First-principles data

1. Gd₂CaO₄ [Fd3̄m]: hybrid DFT (HSE06) computed smallest direct gap 5.49 eV
2. Sr₂TeSe₅ [P2₁2₁2]: DFT (r2SCAN) non-SOC r2SCAN band gap 0.12 eV
3. P4/nmm PbBrF(001) on Fd3̄m Ge(100): r²SCAN+rVV10 with HSE06 band edges valence band offset (PbBrF relative to Ge) -2.48 eV, conduction band offset (PbBrF relative to Ge) 0.115 eV
4. ScKCl₄ [Pbcn]: r²SCAN+rVV10 m*h,a 2.8 m_e, hole effective mass along [001] 7.5 m_e
5. glassy Ge₂₂Sb₂₂Se₃₄Te₂₂: r²SCAN+rVV10 (remark: a learned potential made the glass; this method failed its lab check; its conductivities tend to be low) κAF at 300 K 0.155 W/(m K), thermal diffusivity at 300 K 0.120 mm²/s
6. C₆H₆CdCl₂N₄ [P2₁/c]: r²SCAN with spin–orbit coupling spin splitting ΔEVB 0.00 meV, coefficient α of the SOC-induced valence-band spin splitting 0.00 eV Å, SOC-induced conduction-band spin splitting 0.00 meV, conduction-band spin-splitting constant α 0.00 eV Å
7. Al₄SiC₄ [P6₃mc], Si-site B: r²SCAN with HSE06 band edges (remark: further charges may be stable) number of unpaired spins in charge state 0 1, number of unpaired spins in charge state -1 0.00
8. Co4Sn6Te3S3 [P-1], no spin: DFT (r2SCAN) formation enthalpy -0.26 eV atom⁻¹